Computed values

At the r2SCAN+rVV10 level, Ba6AsN in C2/m shows a layer thickness between outermost nuclei of 3.99 Å. At the r2SCAN+rVV10 level, triclinic CuC5N2H5I in P-1 shows a layer thickness between outermost nuclei of 4.95 Å, a layer spacing in the crystal of 6.18 Å and a shortest contact between layers of 2.43 Å. At the r2SCAN+rVV10 level, monoclinic ordered Ba1.5Ca0.5Pt in C2/m shows a layer thickness between outermost nuclei of 3.84 Å, a layer spacing in the crystal of 7.13 Å and a shortest contact between layers of 4.62 Å.